First-principles data

compound  space group  theory  result
CrN3NbV  P-62c  PET-OMat-S (machine-learned potential)  conventional cell volume 121.7 Å³; number of atoms in the cell 12
CsSbSn  R3m  DFT-r2SCAN  unit cell volume (hexagonal axes) 378.9 Å³; number of formula units Z 3
PbSSeZn  R3m  PET-OMAD-S (machine-learned potential)  volume of the conventional unit cell (hexagonal axes) 970.3 Å³; number of formula units Z 9; volume per atom 26.95 Å³
wurtzite ZnS  P63mc  DFT-PBEsol  unit cell volume (4 atoms) 76.98 Å³
Gd4O4Se4Zr  C2/m  DFT-r2SCAN  unit cell volume (Z = 2) 530.7 Å³; volume per atom 20.41 Å³
FHO2Po  P2_12_12_1  r2SCAN+rVV10  unit-cell volume 228.0 Å³; number of atoms in the cell 20
In2Al5As6Sb  R3m  MACE-MPA-0+D3(BJ) (machine-learned potential)  volume of the unit cell (hexagonal axes, 42 atoms) 1043 Å³
yttrium sesquisulfide  Fddd  MACE-MPA-0 (machine-learned potential)  conventional cell volume 2116 Å³; number of atoms in the cell 80; volume per atom 26.46 Å³